Calculated properties

| Formula | Space group | Theory | Result |
|---|---|---|---|
| tetragonal FeGa$_2$Se$_4$ | P$\bar{4}$2m | r2SCAN and PBEsol+U | static k value 10.7 |
| Ca3ScRhO6 | R-3c | r2SCAN | ε$_{inf}$ 4.60; ionic contribution to the dielectric constant 10.6; refractive index 2.15; linear birefringence 0.259; electronic zero-frequency reflectivity R(0) 0.133; electronic dipole polarizability 17.3 Å³ per formula unit |